Q: What does DFT (r2SCAN) give for CsKFe4S6 (space group Amm2)?
A: The minimum iron–sulfur bond distance d_min is 2.21 Å, the minimum potassium–sulfur bond distance d_min is 3.46 Å and the minimum cesium–sulfur bond distance d_min is 3.58 Å.

Q: What does DFT (r2SCAN) give for CuS3SmSr (space group Pnma)?
A: The minimum copper–sulfur bond distance d_min is 2.32 Å, the minimum samarium–sulfur bond distance d_min is 2.76 Å and the minimum strontium–sulfur bond distance d_min is 3.02 Å.

Q: What does DFT (r2SCAN) give for Al20UV2 (space group Fd-3m)?
A: The minimum vanadium–aluminum bond distance d_min is 2.55 Å, the shortest Al–Al distance is 2.67 Å and the minimum uranium–aluminum bond distance d_min is 3.11 Å.

Q: What does DFT (r2SCAN) give for Ca3InRh8 (space group R3m)?
A: The shortest Rh–Rh distance is 2.60 Å, the minimum calcium–rhodium bond distance d_min is 3.04 Å and the minimum rhodium–indium bond distance d_min is 3.04 Å.

Q: What does DFT (r2SCAN) give for O7Sc2Ti2 (space group C2/m)?
A: The minimum titanium–oxygen bond distance d_min is 1.80 Å and the minimum scandium–oxygen bond distance d_min is 2.05 Å.

Task: estimate the DFT (r2SCAN) result for Ti6AgSn (space group P-6m2).
Answer: shortest Ti–Ti distance 2.89 Å, minimum titanium–tin bond distance d_min 2.92 Å and minimum titanium–silver bond distance d_min 2.93 Å

Task: estimate the r2SCAN+rVV10 result for Tl2BiInI6 (space group R3).
Answer: minimum bismuth–iodine bond distance d_min 3.08 Å, minimum indium–iodine bond distance d_min 3.27 Å and minimum thallium–iodine bond distance d_min 3.50 Å

Task: estimate the DFT (r2SCAN) result for CuPtZn2 (space group P4/mmm).
Answer: minimum copper–zinc bond distance d_min 2.65 Å and minimum platinum–zinc bond distance d_min 2.65 Å

Task: estimate the DFT (r2SCAN) result for MnCoGa (space group I4mm).
Answer: minimum cobalt–gallium bond distance d_min 2.51 Å and minimum manganese–cobalt bond distance d_min 2.53 Å

Q: What does r2SCAN+U+rVV10 give for Br5CsMnSr (space group C2/c)?
A: The minimum manganese–bromine bond distance d_min is 2.51 Å, the minimum strontium–bromine bond distance d_min is 2.91 Å and the minimum cesium–bromine bond distance d_min is 3.45 Å.

Task: estimate the r2SCAN+rVV10 result for KPbAcO3 (space group P21/m).
Answer: minimum lead–oxygen bond distance d_min 2.25 Å, minimum actinium–oxygen bond distance d_min 2.48 Å and minimum potassium–oxygen bond distance d_min 2.79 Å

Q: What does r2SCAN+rVV10 give for C4H8BF4LiO (space group P2_1/c)?
A: The minimum hydrogen–carbon bond distance d_min is 1.09 Å, the minimum boron–fluorine bond distance d_min is 1.37 Å, the minimum carbon–oxygen bond distance d_min is 1.44 Å and the minimum lithium–fluorine bond distance d_min is 1.84 Å.

Task: estimate the r2SCAN+U result for cobalt pyrophosphate (space group P-1).
Answer: minimum phosphorus–oxygen bond distance d_min 1.52 Å and minimum cobalt–oxygen bond distance d_min 2.05 Å

Q: What does DFT (r2SCAN) give for AlRu2Y2 (space group Cmce)?
A: The minimum ruthenium–aluminum bond distance d_min is 2.48 Å and the minimum yttrium–ruthenium bond distance d_min is 2.88 Å.

Q: What does DFT (r2SCAN) give for Zr4Ni3Rh (space group Pmm2)?
A: The shortest Ni–Ni distance is 2.62 Å, the minimum zirconium–nickel bond distance d_min is 2.68 Å and the minimum zirconium–rhodium bond distance d_min is 2.69 Å.

Q: What does DFT (r2SCAN) give for Ge3Ni4Y2Zn (space group P-4m2)?
A: The minimum nickel–germanium bond distance d_min is 2.31 Å, the minimum nickel–zinc bond distance d_min is 2.38 Å and the minimum yttrium–nickel bond distance d_min is 3.07 Å.